DFT results

When Fr2SbF8 (No. 12) is calculated with r2SCAN meta-GGA, the energy offset ΔE to the next same-spin valence band is 0.08 eV and the energy distance to the opposite-spin VBM is 0.31 eV. We ran r2SCAN+U on trirutile MoCr2O6 and found that its energy offset ΔE to the next same-spin valence band is 0.00 eV. When MoRb2Cl6 (No. 166) is calculated with r2SCAN+U+rVV10, the energy offset ΔE to the next same-spin valence band is 0.00 eV. When PbCdMnCl6 (P-31c) is calculated with r2SCAN+U+rVV10, the energy offset ΔE to the next same-spin valence band is 0.22 eV. We ran r2SCAN meta-GGA on PuZnRa2O6 (No. 225) and found that its energy offset ΔE to the next same-spin valence band is 0.86 eV. When GdKO2 (No. 194) is calculated with r2SCAN meta-GGA, the energy offset ΔE to the next same-spin valence band is 0.00 eV. We ran r2SCAN meta-GGA on AgSeO4 (No. 2) and found that its energy offset ΔE to the next same-spin valence band is 0.14 eV. We ran r2SCAN+U+rVV10 on CrBF4Cl (No. 12) and found that its energy offset ΔE to the next same-spin valence band is 0.37 eV. When VTlCl3 (No. 194) is calculated with r2SCAN+U+rVV10, the energy offset ΔE to the next same-spin valence band is 0.00 eV. We ran r2SCAN+rVV10 on AgH2Cl4 (No. 2) and found that its energy offset ΔE to the next same-spin valence band is 0.03 eV. We ran r2SCAN meta-GGA on ZnMg14CuO16 (No. 47) and found that its energy offset ΔE to the next same-spin valence band is 0.56 eV. When CoSr2TlO5 (No. 36) is calculated with r2SCAN+U, the energy offset ΔE to the next same-spin valence band is 0.00 eV.